Computed values

* GaAgO2 [I-42d]: r²SCAN average ion-clamped dielectric constant 4.95
* PdSnS [Pca21]: r²SCAN average ion-clamped dielectric constant 23.38
* Si2BP [I-42d]: r²SCAN average ion-clamped dielectric constant 10.32
* Ge4Se3S [P-1]: r²SCAN average ion-clamped dielectric constant 12.30, mean static relative permittivity εs 18.9, average polar optical phonon energy ħω_po 28 meV, average phonon energy ⟨ħω⟩ 18 meV
* HgCu2SiTeS3 [Cm]: r²SCAN average ion-clamped dielectric constant 9.55